Crystal, Symmetry, Method, Result
Ru6CoNi, Pm-3, SevenNet-l3i5 (machine-learned potential), cell volume V 106.3 Å³; number of formula units Z 1; volume per atom 13.29 Å³
Pd4PtAu7, P-3m1, DFT (r2SCAN), unit-cell volume (Z = 1) 197.0 Å³
WB2O6, C2, DFT (r2SCAN), conventional cell volume (Z = 2) 221.0 Å³
SrSF6, C2, PET-MAD-S 1.6+D3(BJ) (machine-learned potential), volume of the unit cell (Z = 2) 230.0 Å³
Mn2RuInN, P4/mmm, DFT (LDA), volume of the unit cell 58.22 Å³; number of atoms in the cell 5
Cd3HgTe4, Pmm2, Stillinger-Weber (force field), unit cell volume 271.3 Å³; number of atoms in the cell 8
nordgauite (MnAl2(PO4)2F2·5H2O), -, r2SCAN+U, unit cell volume (Z = 2) 564.0 Å³
K2SnSe3, Pnma, r2SCAN+rVV10, volume of the unit cell (24 atoms) 749.5 Å³; volume per atom 31.23 Å³
CoMg2Zn2O5, Imm2, rigid-ion Morse (force field), cell volume V (Z = 2) 186.8 Å³
ZrTi4C5, I4/m, DFT (r2SCAN), unit cell volume 215.4 Å³; number of formula units Z 2
Ge2Te2S, Cmc21, MACE-MPA-0 (machine-learned potential), volume of the unit cell (20 atoms) 529.6 Å³
W2Al, I4/mcm, hybrid DFT (HSE06), cell volume V (Z = 4) 181.8 Å³